Computed values

compound & space group & functional & remark & result \\
\hline
C30H10Eu4O26 & P-1 & r²SCAN+rVV10 & - & mean Bader charge (Eu) 2.22 e; mean Bader charge (H) 0.33 e; mean Bader charge (C) 0.69 e; mean Bader charge (O) -1.26 e \\
Ba5SSe4 & Immm, No. 71 & PBEsol+D3(BJ) & doubtful & mean electron effective mass 0.38 electron masses \\